First-principles data

r²SCAN predicts that Ga2Zn3Cu4 (space group R-3m, rhombohedral) has an unscreened free-carrier plasma energy ħω_p of 7.95 eV, a minimum Drude plasma frequency over polarization directions of 7.58 eV, a lowest plasmon frequency of 14.18 eV, a −ε′/ε″ (633 nm) of 0.63, a total solar absorptance of an opaque surface of 25 % and a light transmittance τv of a 10 nm layer of 28 %. r²SCAN gives the Te 3d XPS peak of Sn3PbTe4 (space group Pm-3m, cubic) (reference: NiTe2, in space group 164) a core-level binding energy referenced to the VBM of 572.78 eV, a core-level shift of 0.16 eV, an initial-state contribution to the binding energy shift of -0.22 eV and a final-state contribution to the core-level shift of 0.38 eV. r2SCAN+rVV10 gives Sc2BaSe4 (space group Pnma, orthorhombic) a me* along b of 0.31 m₀, an electron effective mass along c of 0.84 m₀ and an electron m* (∥ a) of 1.4 m₀. r2SCAN with HSE06 band edges gives nickel substituting for carbon in 4H-SiC (site 2a at 0 0 0.19) a zero-phonon transition energy for electron capture by the q = +2 defect of 1.61 eV, a relaxation energy for electron capture in charge state +2 of 0.68 eV, an average phonon energy ⟨ħω⟩ for electron trapping at a defect of charge +2 of 46 meV, a classical electron capture barrier for charge state +2 of 0.32 eV, an emission peak energy for radiative electron capture in charge state +2 of 0.94 eV and an emission FWHM at 300 K for electron capture in charge state +2 of 0.49 eV. HSE predicts that CdCa4SrSe6 (space group C2/m, monoclinic) (-3.6% biaxial strain in the (010) plane) has a computed Eg (direct) of 2.919 eV. r²SCAN predicts that Sn3Y10Sb3 (space group P-62m, hexagonal) has a density of states at the Fermi level with spin-orbit coupling of 0.64 per eV per atom. r²SCAN gives the (102) surface of Mg2Au (space group P4/nmm) a vacuum work function of 3.54 eV. isotropic Eliashberg theory in r2SCAN gives GaPt2Mg4Ge (space group P-6m2, hexagonal) a r2SCAN superconducting transition temperature from isotropic Eliashberg theory of 0.0 K.